Calculated properties

- MgN2Zn2 (space group P-3m1), V_N center: HSE06 (remark: further charges may be stable) transition level above valence band (+1/0) 1.45 eV, transition level below conduction band (+1/0) 0.00 eV
- olivine-type Mg2S4Sn, S_i center: r²SCAN with HSE06 band edges (remark: further charges may be stable) transition level above valence band (+2/0) 0.94 eV, transition level below conduction band (+2/0) 2.30 eV, transition level above valence band (0/-1) 2.90 eV, transition level below conduction band (0/-1) 0.35 eV, transition level above valence band (-1/-2) 3.01 eV, transition level below conduction band (-1/-2) 0.23 eV
- Al4SiC4 (space group P63mc), Ti on Al's site, site 2b at 1/3 2/3 0.08: r²SCAN with HSE06 band edges (remark: further charges may be stable) transition level above valence band (+1/0) 1.91 eV, transition level below conduction band (+1/0) 0.02 eV
- zinc-blende GaN (space group F-43m), Sn on Ga's site: r²SCAN with HSE06 band edges (remark: further charges may be stable) transition level above valence band (+1/0) 2.98 eV, transition level below conduction band (+1/0) 0.02 eV
- AgAl3As2Te2 (space group P-4m2), F_Te center: HSE06 transition level above valence band (+1/-1) 0.63 eV, transition level below conduction band (+1/-1) 0.90 eV
- α-aluminum(III) oxide (space group R-3c), B_O center: HSE06 (remark: further charges may be stable) transition level above valence band (+3/+2) 3.50 eV, transition level below conduction band (+3/+2) 4.59 eV, transition level above valence band (+2/+1) 4.28 eV, transition level below conduction band (+2/+1) 3.82 eV, transition level above valence band (+1/0) 4.79 eV, transition level below conduction band (+1/0) 3.30 eV
- hexagonal lanthanum sesquioxide, (Sr_La + V_La) complex: r²SCAN (remark: the host may rearrange around Sr_La–v_La(0); the host may rearrange around Sr_La–v_La(-2)) transition level above valence band (0/-2) 0.59 eV
- PRhSb (space group P2_1/c), V_P center: DD-RSH-CAM transition level above valence band (0/-1) 0.00 eV, transition level below conduction band (0/-1) 0.46 eV
- BFN2Sr2 (space group Pnma), V_F center: HSE06 transition level above valence band (+1/0) 2.34 eV, transition level below conduction band (+1/0) 1.40 eV, transition level above valence band (0/-1) 3.51 eV, transition level below conduction band (0/-1) 0.23 eV
- Ba2ZrTiO6 (space group Fm-3m), Zr on Ba's site: HSE06 (remark: further charges may be stable) transition level above valence band (+2/+1) 3.72 eV, transition level below conduction band (+2/+1) 0.14 eV
- O2SSeSr2Zn2 (space group P3m1), V_S center: r²SCAN with HSE06 band edges transition level above valence band (+2/0) 1.53 eV, transition level below conduction band (+2/0) 1.57 eV, transition level above valence band (0/-1) 2.77 eV, transition level below conduction band (0/-1) 0.33 eV, transition level above valence band (-1/-2) 3.01 eV, transition level below conduction band (-1/-2) 0.09 eV
- Al3NO3 (space group R-3m), V_N center: HSE06 (remark: further charges may be stable) transition level above valence band (0/-1) 5.74 eV, transition level below conduction band (0/-1) 0.11 eV
- ordered Ga0.8Al0.2Sb (space group R3m), Mg_Al center: HSE06 transition level above valence band (0/-1) 0.02 eV, transition level below conduction band (0/-1) 0.94 eV
- aluminium nitride, (Ca_Al + H_i) complex: PBE0 transition level above valence band (+1/0) 0.87 eV, transition level above valence band (0/-2) 4.55 eV
- chalcopyrite zinc tin nitride (space group I-42d), Sb_Sn center: DD-RSH-CAM transition level above valence band (+1/0) 1.25 eV, transition level below conduction band (+1/0) 0.00 eV
- monoclinic HfO2 (space group P21/c), La on Hf's site next to Ta on Hf's site: PBE0 transition level above valence band (+1/0) 0.97 eV, transition level above valence band (0/-1) 5.15 eV, transition level above valence band (-1/-2) 5.77 eV
- AgBiF4 (space group P4/mmm), H_i center: r²SCAN with HSE06 band edges transition level above valence band (+1/-1) 2.95 eV
- β-carborundum, (B_Si + V_Si) complex: HSE06 (remark: B_Si–v_Si(0) can rearrange into a lower defect; B_Si–v_Si can rearrange into a lower defect) transition level above valence band (0/-1) 1.12 eV, transition level below conduction band (0/-1) 1.11 eV
- Au3NbTe4 (space group P-43m), Ti_Nb center: HSE06 transition level above valence band (0/-1) 0.05 eV, transition level below conduction band (0/-1) 1.52 eV
- lithium caesium sulphate (space group Pnma), F_O center, site 4c at 0.04 0.25 0.58: HSE06 (remark: The perfect crystal gains by a distortion that a defect or a carrier set off in another calculation, so it is probably unstable at 0 K, and these numbers are for the undistorted form) transition level above valence band (+1/-1) 3.61 eV, transition level below conduction band (+1/-1) 3.52 eV
- K2AuP (space group Cmcm), S on P's site: DD-RSH-CAM transition level above valence band (+1/0) 1.91 eV, transition level below conduction band (+1/0) 0.04 eV
- Ba3Hf2O7 (space group I4/mmm), Hf on Ba's site, site 4e at 0 0 0.19: HSE06 (remark: further charges may be stable) transition level above valence band (+2/+1) 4.40 eV, transition level below conduction band (+2/+1) 0.78 eV, transition level above valence band (+1/0) 4.45 eV, transition level below conduction band (+1/0) 0.73 eV
- ordered CdSiAs0.5P1.5 (space group C2), C_P center, site 2b at 0 0.29 0.5: r²SCAN with HSE06 band edges transition level above valence band (0/-1) 0.03 eV, transition level below conduction band (0/-1) 1.88 eV
- monoclinic ZrO2 (space group P21/c), Ta on Zr's site next to interstitial O: r²SCAN (remark: Ta_Zr–O_i(+1) is lower with its parts further apart) transition level above valence band (+2/+1) 0.34 eV, transition level above valence band (+1/-1) 1.36 eV
- Cd4ZnTe5 (space group R3m), Te on Zn's site: r²SCAN+rVV10 with HSE06 band edges transition level above valence band (-1/-2) 1.36 eV, transition level below conduction band (-1/-2) 0.21 eV
- wurtzite cadmium(II) selenide (space group P6_3mc), Se_Cd center: r²SCAN+rVV10 with HSE06 band edges (remark: further charges may be stable) transition level above valence band (+2/+1) 0.15 eV, transition level below conduction band (+2/+1) 1.43 eV, transition level above valence band (+1/0) 0.45 eV, transition level below conduction band (+1/0) 1.14 eV, transition level above valence band (0/-2) 1.56 eV, transition level below conduction band (0/-2) 0.02 eV
- SrCu2GeS4 (space group P3221), N on S's site, site 6c at 0.1 0.77 0.5: r²SCAN with HSE06 band edges transition level above valence band (0/-1) 0.75 eV, transition level below conduction band (0/-1) 1.64 eV
- clinocervantite (antimony dioxide), S_O center, site 8f at 0.19 0.45 0.68: HSE06 (remark: further charges may be stable) transition level above valence band (+4/+3) 0.19 eV, transition level below conduction band (+4/+3) 3.33 eV, transition level above valence band (+3/+1) 0.33 eV, transition level below conduction band (+3/+1) 3.18 eV, transition level above valence band (+1/0) 0.82 eV, transition level below conduction band (+1/0) 2.69 eV
- F5RhZn (space group C2/c), S_F center, site 4e at 0 0.12 0.25: r²SCAN with HSE06 band edges transition level above valence band (+1/0) 1.08 eV, transition level below conduction band (+1/0) 2.15 eV, transition level above valence band (0/-1) 2.15 eV, transition level below conduction band (0/-1) 1.08 eV
- As4Cd2Si (space group Pnma), Sn_As center, site 4c at 0.11 0.25 0.43: HSE06 transition level above valence band (0/-1) 0.02 eV, transition level below conduction band (0/-1) 0.75 eV
- SrCaO2 (space group I41/amd), Li on Ca's site: r²SCAN with HSE06 band edges transition level above valence band (0/-1) 0.86 eV, transition level below conduction band (0/-1) 4.15 eV
- In2O7Ti2 (space group C2/m), Ti_i center: r²SCAN with HSE06 band edges transition level above valence band (+4/+3) 2.81 eV, transition level below conduction band (+4/+3) 2.05 eV, transition level above valence band (+3/+2) 3.45 eV, transition level below conduction band (+3/+2) 1.41 eV, transition level above valence band (+2/+1) 3.62 eV, transition level below conduction band (+2/+1) 1.24 eV